Simulation summary

Formula; Space group; Theory; Remark; Result
NbGa3; I4/mmm; optB88-vdW; -; "cell volume V 131.0 Å³; number of formula units Z 2; volume per atom 16.38 Å³"
HfPd3Zn2; P4/mmm; MACE-MPA-0 (machine-learned potential); -; "cell volume V 95.46 Å³; number of atoms in the cell 6; volume per atom 15.91 Å³"
ZrSn3S8; Cm; PET-MAD-S 1.6+D3(BJ) (machine-learned potential); -; "cell volume V 551.7 Å³; number of formula units Z 2; volume per atom 22.99 Å³"
SnSiO4; Cmmm; PBEsol+D3(BJ); -; "cell volume V 118.2 Å³; number of formula units Z 2"
La3Al4; Immm; r2SCAN meta-GGA; -; "cell volume V 394.7 Å³; number of atoms in the cell 14"
Pb3Se2Te; C2/m; PET-OMat-S (machine-learned potential); -; "cell volume V 763.3 Å³; number of formula units Z 4; volume per atom 31.81 Å³"
rocksalt PbTe; -; DFT-LDA; -; "cell volume V 258.7 Å³; number of formula units Z 4"
HfZr2NbO8; P-4m2; SevenNet-l3i5 (machine-learned potential); -; "cell volume V 138.5 Å³; number of formula units Z 1"
AgZnAs; F-43m; SevenNet-l3i5 (machine-learned potential); -; "cell volume V 243.1 Å³; number of formula units Z 4"
Sb2AlAs3; I-4m2; MS2; -; "cell volume V 332.5 Å³; number of formula units Z 2; volume per atom 27.71 Å³"
ZnCo2O3(O2); C2/m; r2SCAN meta-GGA; -; "cell volume V 320.6 Å³; number of atoms in the cell 32; volume per atom 10.02 Å³"
ZrVSi4; F222; DFT (PBEsol); -; cell volume V (24 atoms) 346.3 Å³
Sr2Au2In; P4/mbm; r2SCAN meta-GGA; -; "cell volume V (10 atoms) 278.3 Å³; volume per atom 27.83 Å³"
MoAl2; P6/mmm; DFT (PBE); -; cell volume V (Z = 1) 45.65 Å³
PdAuAg; I4mm; EAM (force field); -; cell volume V (Z = 2) 96.85 Å³
Co4Pd3Ir; Immm; MACE-MPA-0 (machine-learned potential); -; cell volume V (16 atoms) 211.6 Å³
HfZrTiN3; P3m1; PBE+D3(BJ); -; cell volume V (Z = 1) 65.54 Å³
P8SeS3; P1; HSE06+D3(BJ); -; "cell volume V 248.0 Å³; number of atoms in the cell 12"
BaCaRuBO6; F-43m; rVV10; not the ground state; "cell volume V 439.4 Å³; number of atoms in the cell 40; volume per atom 10.99 Å³"
CoWP; Pnma; r2SCAN meta-GGA; -; "cell volume V (Z = 4) 143.6 Å³; volume per atom 11.96 Å³"
Cd2Sn2AsP3; C2; DFT-LDA; -; cell volume V (16 atoms) 405.7 Å³
NbRuCoAl; P4mm; r2SCAN meta-GGA; -; "cell volume V 55.18 Å³; number of formula units Z 1; volume per atom 13.80 Å³"
ErOs2Si2; I4/mmm; DFT (PBE); -; cell volume V (10 atoms) 166.8 Å³
MnO3; R-3c; r2SCAN meta-GGA; -; cell volume V (hexagonal axes, Z = 6) 228.5 Å³
TiBrCl; C2/m; r2SCAN meta-GGA; -; "cell volume V 285.8 Å³; number of atoms in the cell 12; volume per atom 23.82 Å³"
RbBaTa2Nb3O9; P4mm; r2SCAN meta-GGA; -; "cell volume V 212.0 Å³; number of atoms in the cell 16; volume per atom 13.25 Å³"
Ba2BiNbO6; Amm2; r2SCAN meta-GGA; -; "cell volume V 338.3 Å³; number of formula units Z 2; volume per atom 16.92 Å³"
perovskite YGaO3; -; HSE06 hybrid DFT; -; "cell volume V 219.3 Å³; number of formula units Z 4; volume per atom 10.97 Å³"
1T-TiTe2; P-3m1; PBE+D3(BJ); -; cell volume V (Z = 1) 75.36 Å³
Rh3InSnSb; P-6; r2SCAN meta-GGA; -; cell volume V (Z = 1) 117.4 Å³
MgFeO2; Cmc21; r²SCAN+U; -; "cell volume V 159.0 Å³; number of atoms in the cell 16"
ordered Si0.5Ge0.5; Pmma; Tersoff (force field); -; "cell volume V 85.10 Å³; number of atoms in the cell 4"